Computed values

| crystal | symmetry | theory | result |
|---|---|---|---|
| Au9TiHf2 | P-3m1 | MACE-MPA-0 (machine-learned potential) | unit cell volume (12 atoms) 220.3 Å³ |
| GeSi3S8 | P-4 | r²SCAN+rVV10 | volume of the conventional unit cell 265.2 Å³; number of formula units Z 1 |
| AlYSc2N4 | C2/m | GGA-PBE | volume of the conventional unit cell 187.4 Å³; number of atoms in the cell 16 |
| Ti3SrBa2O9 | Cm | GGA-PBEsol | volume of the unit cell 373.9 Å³; number of formula units Z 2; volume per atom 12.46 Å³ |
| TaAu3Se4 | P-43m | DFT-LDA | unit cell volume 211.2 Å³; number of atoms in the cell 8 |
| TaBiSn2O6 | Pmm2 | rev-vdW-DF2 | cell volume V (Z = 1) 165.7 Å³ |
| GaAlTl16 | C2/m | PET-MAD-S 1.6 (machine-learned potential) | unit-cell volume 1057 Å³; number of atoms in the cell 36 |
| Na4SeS | P4/mmm | DFT-LDA | unit cell volume 138.4 Å³; number of formula units Z 1 |
| Cu2Ni4CrSb | I4/mmm | GGA-PBE | volume of the unit cell (Z = 2) 202.7 Å³ |
| Sn2AuSb | R-3m | GGA-PBEsol | conventional cell volume (hexagonal axes, Z = 3) 301.2 Å³ |
| antiferroelectric potassium cyanide | - | r²SCAN | unit cell volume 135.4 Å³; number of formula units Z 2; volume per atom 22.57 Å³ |
| IrBaTe3 | C2/c | r²SCAN | volume of the conventional unit cell 5264 Å³; number of atoms in the cell 160; volume per atom 32.90 Å³ |
| Al3CuPt4Ca2 | P-4m2 | r²SCAN | volume of the conventional unit cell 181.6 Å³; number of atoms in the cell 10; volume per atom 18.16 Å³ |
| AlScTh | I4/mmm | r²SCAN | cell volume V 312.2 Å³; number of atoms in the cell 12; volume per atom 26.02 Å³ |
| SiWO5 | I4mm | LDA+U | cell volume 203.4 Å³; number of atoms in the cell 14; volume per atom 14.53 Å³ |
| Ge2Te3 | P-31m | r²SCAN+D4 | unit cell volume (10 atoms) 298.0 Å³ |
| wurtzite MgSe | P63mc | GGA-PBE | unit-cell volume 107.7 Å³; number of atoms in the cell 4; volume per atom 26.94 Å³ |
| palladium | - | GGA-PBEsol | conventional cell volume (4 atoms) 58.10 Å³; volume per atom 14.52 Å³ |
| ZnBrF | P21/c | r²SCAN+rVV10 | unit cell volume (12 atoms) 282.8 Å³; volume per atom 23.57 Å³ |
| Ag4In | R-3m | r²SCAN | unit-cell volume (hexagonal axes, 15 atoms) 279.0 Å³; volume per atom 18.60 Å³ |
| Ag2Lu5Sb | I4/mcm | r²SCAN+rVV10 | cell volume 778.2 Å³; number of atoms in the cell 32 |
| CoCu16La7O32 | P1 | HSE | cell volume 656.9 Å³; number of atoms in the cell 56 |
| SrMg2Al2 | I4/mmm | HISS | unit cell volume 253.9 Å³; number of formula units Z 2; volume per atom 25.39 Å³ |
| Hg2Zn3MgTe6 | C2 | r²SCAN | volume of the unit cell 758.1 Å³; number of formula units Z 2 |
| Ti4CrO11 | P21/m | r²SCAN+rVV10 | unit cell volume (32 atoms) 359.7 Å³ |
| Sn3La5Se | P63/mcm | r²SCAN+rVV10 | volume of the unit cell (Z = 2) 571.3 Å³ |
| CuZnAsSe4 | I-4 | r²SCAN+rVV10 | unit cell volume (Z = 2) 316.7 Å³; volume per atom 22.62 Å³ |
| Pd2CaBa2 | P4/mbm | r²SCAN | unit-cell volume (10 atoms) 315.6 Å³; volume per atom 31.56 Å³ |
| Sn2TlCa | P4/mmm | r²SCAN | unit cell volume (4 atoms) 108.9 Å³ |
| AlSc6InN8 | C2/m | SevenNet-0 (machine-learned potential) | volume of the unit cell 362.0 Å³; number of atoms in the cell 32; volume per atom 11.31 Å³ |
| Tl4HfTiO10 | P21/m | HSE | cell volume V 421.8 Å³; number of formula units Z 2 |
| Ta3Be2 | P4/mbm | GGA-PBEsol | cell volume (10 atoms) 138.0 Å³ |